crystal; symmetry; system; theory; remark; result
ordered GaSb₀.₁₂₅As₀.₈₇₅; #216; As interstitial; r2SCAN with HSE06 band edges; -; "number of singly occupied orbitals in the +1 charge state 0.00; number of singly occupied orbitals in the 0 charge state 1; number of singly occupied orbitals in the -1 charge state 0.00"
La-Zn-In compound La₂Zn₃In₂; #12; -; r²SCAN; -; "CIELAB lightness L* 81; color coordinate a* -1; yellowness (b*) 4; C* 5"
sodium hafnium arsenide Na₅HfAs₃; #14; -; r2SCAN shifted to the HSE06 gap; -; "theoretical excess of the optical onset over the energy gap 0.20 eV; energy at which direct absorption first reaches 10 per micrometre 2.69 eV; direct absorption coefficient at 589 nm 2.4 per μm; maximum theoretical PV efficiency for a 0.5-micrometer-thick absorber (direct absorption only) 21.8 %"
alpha-bismuth selenide; -; -; r2SCAN+rVV10 and r2SCAN; -; "conduction-band Fröhlich electron–phonon coupling constant 0.483; electron polaron binding energy E_p 9.0 meV; electron polaron effective mass 0.17 m0; Frohlich coupling strength for holes 0.654; polaron binding energy E_p (holes) 12 meV; hole polaron effective mass 0.34 m0"
ordered PbS₀.₂₅Se₀.₅Te₀.₂₅; #12; -; rev-vdW-DF2; -; theoretical lowest direct band-gap energy E_dir 0.410 eV
Ti-Pt compound Ti₃Pt; #63; -; r²SCAN; -; formation enthalpy -0.51 eV per atom
ZrGe₂C₃; #44; -; EV93; -; average electron effective mass 0.37 m0
Ba2HfTaS6; R-3m; -; r²SCAN; -; "plasma frequency ω_p 0.37 eV; rms band velocity at the Fermi level 1.49 ×10⁵ m/s; resistivity–mean free path product (ρλ) 592 ×10⁻¹⁶ Ω m²; minimum plasma frequency 0.31 eV; maximum Drude plasma frequency 0.40 eV; product of bulk resistivity and mean free path (ρ_0λ) along the optimal axis 504 ×10⁻¹⁶ Ω m²"
Pnma CaSnO3(010) on Pm-3m SrTiO3(100); -; -; r2SCAN+rVV10; this method missed its lab check; "barrier height for holes going from the film to the substrate -0.57 eV; barrier height for electrons going from the substrate to the film 0.45 eV"
Ta2Nb2Tc; I4/mmm; -; r²SCAN; -; "CIELAB lightness L* 79; color coordinate a* 2; yellowness (b*) 0.00; C* 2"
samarium nickel antimonide SmNiSb₂; #129; (001) surface, ISPIN = 1; r²SCAN; -; electron work function 4.71 eV
ordered K₁.₅Na₀.₅WO₄; #15; -; r²SCAN; -; highest longitudinal-optic (LO) polar mode frequency 951 cm^-1